DFT results

HSE06+D3 run on hcp Ar (P63/mmc), at 4 GPa (remark: doubtful: two programs disagree under rVV10) finished: lowest zone-centre optic mode frequency (negative when imaginary) = 67.53 cm⁻¹
DFT-r2SCAN run on Au3Mg5Ba (Cmcm, No. 63) finished: incompressibility = 52 GPa
r2SCAN+rVV10 with HSE06 band edges run on Ca3PN(110) (Pm-3m)/Ca3WO6(10-1) (P2_1/c) heterostructure finished: ΔEv (Ca3PN relative to Ca3WO6) = 4.04 eV, ΔEc (Ca3PN relative to Ca3WO6) = 1.04 eV
HSE06 with spin–orbit coupling run on Ca2Ba3Si2N6 (C2/c, No. 15), hole transport finished: Seebeck coefficient at 300 K and a carrier concentration of 1e+18 cm⁻³ = 587 μV K⁻¹, Seebeck coefficient at 300 K and a carrier concentration of 1e+19 cm⁻³ = 389 μV K⁻¹, Seebeck coefficient at 300 K and a carrier concentration of 1e+20 cm⁻³ = 196 μV K⁻¹
BLYP run on Cu2InAlO4 (P2/m), +1% biaxial strain in the (100) plane finished: theoretical direct band gap = 1.237 eV
DFT-HSE06 run on MoHf2 (C2/m, No. 12) (remark: doubtful: it includes the strain energy of another functional's geometry) finished: formation energy = 0.0 eV/atom
r2SCAN+rVV10 shifted to the HSE06 gap run on OsY4Br4 (C2/c, No. 15) finished: theoretical offset of the absorption onset above the band gap = 0.20 eV, direct absorption edge (α = 10 μm⁻¹) = 1.87 eV, 589 nm absorption coefficient due to k-conserving transitions = 16 per μm, ideal solar cell efficiency for a 0.5 μm thick absorber with direct absorption only = 28.1 %
r2SCAN+rVV10 run on Tl2CsHCl4 (Fmm2, No. 42) finished: average volume per atom = 29 Å³ per atom